Compound	Symmetry	System	Theory	Remark	Result	lab value
AlB2-type chromium diboride	-	-	vdW-DF2	-	net moment 0.5 μB per atom	-
P63/mmc Ru2B3 (10-12) on Fm-3m CaS (100)	-	-	r2SCAN+rVV10	-	shortest distance across 1.91 Å; interface dipole 1.92 eV	-
W2NbGe2 (tungsten niobium germanide)	P4/mbm	-	AM05	doubtful: it includes the strain energy of another functional's geometry	energy of formation 0.1 eV per atom	-
Al4GeO8	C2/m	-	r2SCAN	-	highest phonon frequency 947 cm-1; highest longitudinal phonon frequency at gamma 947 cm-1; mean phonon frequency 489 cm-1; Debye temperature of the mean phonon frequency 937 K; widest phonon gap 0 cm-1; zero point energy 90.9 meV/atom	-
intermetallic NiIr2	Immm	dilute Ge impurity	r2SCAN	-	heat of solution of Ge on Ni's site 0.59 eV; heat of solution of Ge on Ni's site at saturation 1.44 eV; change of volume by one atom of Ge on Ni's site 3.8 Å³	-
K2SnF6 (dipotassium hexafluorostannate)	Fm-3m	-	HSE06	-	calculated smallest direct gap 7.852 eV	-
Cs3KIn2Br6 (cesium potassium indium bromide)	C2/m	-	HSE06	-	calculated band gap 3.7 eV	-
intermetallic U2ScNi9(10-11) surface	R3m	-	r2SCAN	-	surface energy 2.1 J/m²	-
intermetallic CaPdZn3	Cmcm	-	r2SCAN	-	interband ε2 (0.5 eV) 118; interband ε2 (0.75 eV) 66; interband ε2 (1 eV) 48; interband ε2 (1.25 eV) 27; interband ε2 (1.5 eV) 18; interband ε2 (2 eV) 13	-
GaMoO4 (gallium molybdenum oxide)	I41md	-	r2SCAN+U	without LO-TO splitting	top optical phonon 842 cm⁻¹	-
NbGe (niobium germanide)	P212121	-	r2SCAN	-	states at the Fermi level 0.32 per eV per atom	-
intermetallic ScPt6Sn	P4/mmm	-	r2SCAN	-	states at the Fermi level 0.52 per eV per atom	-
P63/mmc Hf (0001) on C2/c Nb2O5 (100)	-	-	r2SCAN+rVV10	this method failed a lab check: work of separation	work of separation 4.76 J/m²	-
SrSiN2	P21/c	-	r2SCAN	-	energy of formation -1.4 eV per atom	-
CuMgSe2O6	C2/m	-	r2SCAN shifted to the HSE06 gap	-	refractive index at long wavelengths 1.85; electronic permittivity 3.41; refractive index at 589 nm 1.89; birefringence at long wavelengths 0.224; birefringence at 589 nm 0.262; Abbe number 26	-
VPtGa	P21/m	-	r2SCAN	-	elastic constant (C44) 93.3 GPa; elastic constant (C55) 63.4 GPa; elastic constant (C66) 104 GPa; elastic constant (C15) -20.7 GPa; elastic constant (C25) 4.5 GPa; elastic constant (C35) -39.0 GPa	-
SnGe3S2Te2	Cm	-	GW (G0W0@PBEsol)	doubtful: the gap is so narrow that the bands may be crossed or inverted	calculated band gap 0.1 eV	-
Ti3O5 (trititanium pentaoxide)	C2/m	-	r2SCAN	-	energy of formation -3.2 eV per atom	Ti3O5 (A (low-temperature solid), C2/m): formation enthalpy -2459.2 kJ/mol, or -3.1859 eV/atom (298 K)
MgCuAu6	P4/mmm	-	r2SCAN	-	calculated band gap with spin-orbit coupling 0.00 eV	-
Nb2GaN	P63/mmc	-	PET-OMAD-S (machine-learned potential)	-	volume 14 Å³ per atom	-
InSbSSe2	P3m1	+1% uniaxial strain along [11-20], other dimensions held	LDA	-	energy relative to the unstrained cell 0.463 meV/atom; uniaxial stress, positive in tension 0.900 GPa; hole mass (harmonic mean over directions) 0.501 m_e	-
CmZnAl3	I4mm	-	r2SCAN	-	volume 19 Å³ per atom	-
intermetallic BaAuPb3	I4mm	-	r2SCAN	-	calculated band gap 0.0 eV	-
Sb2(SO4)3 (antimonous sulfate)	P21/c	Co-on-Sb substitution, site 4e at 0.35 0.06 0.78	r2SCAN with HSE06 band edges	further charges may be stable	transition level above valence band (0/-1) 1.40 eV; transition level below conduction band (0/-1) 4.18 eV; transition level above valence band (-1/-2) 4.79 eV; transition level below conduction band (-1/-2) 0.79 eV	-